First-principles data

| Compound | Space group | System | Theory | Plasma energy ħω_p from σ1(ω) below 0.5 eV in dynamical mean-field theory [eV] |
|---|---|---|---|---|
| CsCo2As2 | I4/mmm | double counting: fixed, bands: pbesol, kelvin: 600, wavelength: 5000 | PBEsol+DMFT at 600 K with no U on the anions and a fixed double counting, paramagnetic, from the conductivity under 0.5 eV | 3.03 |
| CeTiN2 | R-3m | - | r²SCAN+DMFT at 600 K with no U on the anions and no 4f levels on trivalent Ce, paramagnetic, from the conductivity under 0.5 eV | 5.48 |